First-principles data

We ran PET-OMAD-S (machine-learned potential) on InGa₂As₂Sb (I4̄m2) and found that its volume per atom is 26.4 Å³ per atom.
When MnMgK₂F₆ (P4/mmm) is calculated with r2SCAN+U, the volume per atom is 13.7 Å³ per atom.
We ran DFT (r2SCAN) on strontium magnesium niobate (Sr₃MgNb₂O₉) (P3̄m1) and found that its ρ is 5.32 g cm⁻³ and its atomisation energy per atom is 6.24 eV atom⁻¹. Experimentally, Sr3MgNb2O9 (P-3m1) has a density of 5.378 g/cm³ (hexagonal perovskite, ceramic, X-ray density).
When Na₂KBP₂ (P2₁/c) is calculated with r2SCAN+rVV10, the ρ is 1.79 g cm⁻³, the energy above the convex hull of competing phases is 4 meV atom⁻¹ and the atomisation energy per atom is 3.27 eV atom⁻¹.
We ran r2SCAN+D4 on bismuth chloride (BiCl₃) (Pnma) and found that its computed E_gap is 3.77 eV.
When Fe₂Bi₂Sr₃O₉ (Imm2) is calculated with DFT (r2SCAN), the formation enthalpy is -2.11 eV atom⁻¹.
We ran DFT (r2SCAN) on Nb₃TlNa₂O₉ (P3c1) and found that its ion-clamped dielectric constant (r²SCAN) is 5.35.
We ran r2SCAN+rVV10 on CsNa(OH)₂·4H₂O (P4mm) and found that its total magnetic moment per atom is 0.00 μ_B/atom.